Zr2InN [R-3m] by r2SCAN => energy above the convex hull 37 meV per atom, cohesive energy 5.83 eV atom⁻¹, DOS at the Fermi level 0.42 per eV per atom, γ_band 3.92 mJ/(mol K²), crystallographic density D_x 7.39 g/cm³; vs experiment: Zr2InN (P63/mmc): density = 7.53 g/cm³ (theoretical density from lattice parameters)
Ba5Rh2 [C2/c] by r2SCAN => energy above the convex hull 44 meV per atom, cohesive energy 3.19 eV atom⁻¹, DOS at the Fermi level 0.68 per eV per atom, γ_band 11.27 mJ/(mol K²), crystallographic density D_x 5.41 g/cm³
CaPt4In6 [P-6m2] by r2SCAN => energy above the convex hull 41 meV per atom, cohesive energy 4.23 eV atom⁻¹, DOS at the Fermi level 0.41 per eV per atom, γ_band 10.4 mJ/(mol K²), crystallographic density D_x 10.95 g/cm³, formation energy E_f calculated with spin–orbit coupling (SOC) -0.640 eV atom⁻¹
Mn5Al8 [I-43m] by r2SCAN => energy above the convex hull 11 meV per atom, cohesive energy 3.73 eV atom⁻¹, DOS at the Fermi level 0.35 per eV per atom, γ_band 10.9 mJ/(mol K²), crystallographic density D_x 4.41 g/cm³
Nb3CrB7 [Cmcm] by r2SCAN => energy above the convex hull 1 meV per atom, cohesive energy 6.71 eV atom⁻¹, DOS at the Fermi level 0.27 per eV per atom, γ_band 7.0 mJ/(mol K²), crystallographic density D_x 6.66 g/cm³
Ni4CuZn2 [Immm] by r2SCAN => energy above the convex hull 115 meV per atom, cohesive energy 3.67 eV atom⁻¹, DOS at the Fermi level 0.91 per eV per atom, γ_band 14.98 mJ/(mol K²), crystallographic density D_x 8.83 g/cm³
Ti8PtAg3 [P4/mmm] by r2SCAN => energy above the convex hull 56 meV per atom, cohesive energy 4.52 eV atom⁻¹, DOS at the Fermi level 0.52 per eV per atom, γ_band 14.6 mJ/(mol K²), crystallographic density D_x 7.40 g/cm³, formation energy E_f calculated with spin–orbit coupling (SOC) -0.206 eV atom⁻¹
La2RuRh3 [P6_3/mmc] by r2SCAN => energy above the convex hull 86 meV per atom, cohesive energy 5.63 eV atom⁻¹, DOS at the Fermi level 0.48 per eV per atom, γ_band 6.78 mJ/(mol K²), crystallographic density D_x 10.16 g/cm³
NbNi2P2 [P-3m1] by r2SCAN => energy above the convex hull 6 meV per atom, cohesive energy 5.26 eV atom⁻¹, DOS at the Fermi level 0.60 per eV per atom, γ_band 7.10 mJ/(mol K²), crystallographic density D_x 6.71 g/cm³
BaIrSi2 [C222_1] by r2SCAN => energy above the convex hull 26 meV per atom, cohesive energy 5.37 eV atom⁻¹, DOS at the Fermi level 0.38 per eV per atom, γ_band 3.56 mJ/(mol K²), crystallographic density D_x 7.85 g/cm³, formation energy E_f calculated with spin–orbit coupling (SOC) -0.735 eV atom⁻¹
YCuGa2 [Cmcm] by r2SCAN => energy above the convex hull 0.0 meV per atom, cohesive energy 4.02 eV atom⁻¹, DOS at the Fermi level 0.43 per eV per atom, γ_band 4.04 mJ/(mol K²), crystallographic density D_x 6.64 g/cm³
MnRh3In2 [Cmmm] by r2SCAN => energy above the convex hull 14 meV per atom, cohesive energy 4.58 eV atom⁻¹, DOS at the Fermi level 0.21 per eV per atom, γ_band 2.94 mJ/(mol K²), crystallographic density D_x 10.48 g/cm³
VTeS [R-3m] by r²SCAN+rVV10 => energy above the convex hull 151 meV per atom, cohesive energy 4.26 eV atom⁻¹, DOS at the Fermi level 0.33 per eV per atom, γ_band 2.31 mJ/(mol K²), crystallographic density D_x 5.22 g/cm³, formation energy E_f calculated with spin–orbit coupling (SOC) -0.756 eV atom⁻¹
Pb2CdOsO6 [P21/c] by r2SCAN => energy above the convex hull 0.0 meV per atom, cohesive energy 4.41 eV atom⁻¹, DOS at the Fermi level 0.19 per eV per atom, γ_band 4.4 mJ/(mol K²), crystallographic density D_x 9.86 g/cm³, formation energy E_f calculated with spin–orbit coupling (SOC) -1.163 eV atom⁻¹
LaMgSn [P4/nmm] by r2SCAN => energy above the convex hull 16 meV per atom, cohesive energy 3.66 eV atom⁻¹, DOS at the Fermi level 0.36 per eV per atom, γ_band 2.55 mJ/(mol K²), crystallographic density D_x 5.47 g/cm³, formation energy E_f calculated with spin–orbit coupling (SOC) -0.693 eV atom⁻¹
Ta3W2Ru [P4/mmm] by r2SCAN => energy above the convex hull 11 meV per atom, cohesive energy 7.94 eV atom⁻¹, DOS at the Fermi level 0.46 per eV per atom, γ_band 6.48 mJ/(mol K²), crystallographic density D_x 17 g/cm³, formation energy E_f calculated with spin–orbit coupling (SOC) -0.258 eV atom⁻¹
YMgNi2In4 [Amm2] by r2SCAN => energy above the convex hull 14 meV per atom, cohesive energy 3.45 eV atom⁻¹, DOS at the Fermi level 0.41 per eV per atom, γ_band 7.60 mJ/(mol K²), crystallographic density D_x 7.20 g/cm³
Ba6H8S [R-3] by r2SCAN => energy above the convex hull 38 meV per atom, cohesive energy 3.05 eV atom⁻¹, DOS at the Fermi level 0.11 per eV per atom, γ_band 3.9 mJ/(mol K²), crystallographic density D_x 3.98 g/cm³
FeCo3 [I4/mmm] by r2SCAN => energy above the convex hull 101 meV per atom, cohesive energy 4.72 eV atom⁻¹, DOS at the Fermi level 0.58 per eV per atom, γ_band 5.48 mJ/(mol K²), crystallographic density D_x 8.74 g/cm³
Ca2PtIrN2 [Pmmm] by r2SCAN => energy above the convex hull 0.0 meV per atom, cohesive energy 5.23 eV atom⁻¹, DOS at the Fermi level 0.27 per eV per atom, γ_band 3.78 mJ/(mol K²), crystallographic density D_x 8.20 g/cm³, formation energy E_f calculated with spin–orbit coupling (SOC) -0.794 eV atom⁻¹
LaPt2CuGa2 [Cmmm] by r2SCAN => energy above the convex hull 90 meV per atom, cohesive energy 4.95 eV atom⁻¹, DOS at the Fermi level 0.51 per eV per atom, γ_band 7.14 mJ/(mol K²), crystallographic density D_x 11.42 g/cm³, formation energy E_f calculated with spin–orbit coupling (SOC) -0.791 eV atom⁻¹
lithium monosilicide (LiSi) [I4_1/a] by r2SCAN => energy above the convex hull 0.0 meV per atom, cohesive energy 3.33 eV atom⁻¹, DOS at the Fermi level 0.008 per eV per atom, γ_band 0.036 mJ/(mol K²), crystallographic density D_x 1.87 g/cm³; vs experiment: density = 1.852 g/cm³
La3Al4Sn2 [P-62m] by r2SCAN => energy above the convex hull 69 meV per atom, cohesive energy 4.22 eV atom⁻¹, DOS at the Fermi level 0.26 per eV per atom, γ_band 5.58 mJ/(mol K²), crystallographic density D_x 5.53 g/cm³, formation energy E_f calculated with spin–orbit coupling (SOC) -0.586 eV atom⁻¹
Sc4Au2ZnGa [R-3m] by r2SCAN => energy above the convex hull 26 meV per atom, cohesive energy 4.10 eV atom⁻¹, DOS at the Fermi level 0.63 per eV per atom, γ_band 11.84 mJ/(mol K²), crystallographic density D_x 7.70 g/cm³, formation energy E_f calculated with spin–orbit coupling (SOC) -0.708 eV atom⁻¹
Ca13Ga14 [C2/m] by r2SCAN => energy above the convex hull 22 meV per atom, cohesive energy 3.00 eV atom⁻¹, DOS at the Fermi level 0.40 per eV per atom, γ_band 25.1 mJ/(mol K²), crystallographic density D_x 3.85 g/cm³
MgIn2Sn5 [Imm2] by r2SCAN => energy above the convex hull 158 meV per atom, cohesive energy 2.74 eV atom⁻¹, DOS at the Fermi level 0.50 per eV per atom, γ_band 9.36 mJ/(mol K²), crystallographic density D_x 6.70 g/cm³, formation energy E_f calculated with spin–orbit coupling (SOC) 0.112 eV atom⁻¹
Cu5Ga3 [Cmcm] by r2SCAN => energy above the convex hull 53 meV per atom, cohesive energy 3.56 eV atom⁻¹, DOS at the Fermi level 0.18 per eV per atom, γ_band 3.52 mJ/(mol K²), crystallographic density D_x 8.62 g/cm³
HgGeSb2 [I-42d] by r²SCAN+rVV10 => energy above the convex hull 97 meV per atom, cohesive energy 2.50 eV atom⁻¹, DOS at the Fermi level 0.02 per eV per atom, γ_band 0.24 mJ/(mol K²), crystallographic density D_x 6.92 g/cm³, formation energy E_f calculated with spin–orbit coupling (SOC) 0.077 eV atom⁻¹
Co4Ni2Rh3 [C2/m] by r2SCAN => energy above the convex hull 54 meV per atom, cohesive energy 4.92 eV atom⁻¹, DOS at the Fermi level 0.96 per eV per atom, γ_band 20.34 mJ/(mol K²), crystallographic density D_x 10.2 g/cm³
Nb2PTe2 [R-3m] by r²SCAN+rVV10 => energy above the convex hull 42 meV per atom, cohesive energy 5.16 eV atom⁻¹, DOS at the Fermi level 0.41 per eV per atom, γ_band 4.80 mJ/(mol K²), crystallographic density D_x 6.77 g/cm³, formation energy E_f calculated with spin–orbit coupling (SOC) -0.734 eV atom⁻¹
NbPd15Zn4 [P4/mmm] by r2SCAN => energy above the convex hull 54 meV per atom, cohesive energy 4.05 eV atom⁻¹, DOS at the Fermi level 0.89 per eV per atom, γ_band 41.8 mJ/(mol K²), crystallographic density D_x 11.03 g/cm³
Ta3Mo2Mn [Cmmm] by r2SCAN => energy above the convex hull 49 meV per atom, cohesive energy 6.52 eV atom⁻¹, DOS at the Fermi level 0.59 per eV per atom, γ_band 8.28 mJ/(mol K²), crystallographic density D_x 13.77 g/cm³, formation energy E_f calculated with spin–orbit coupling (SOC) -0.136 eV atom⁻¹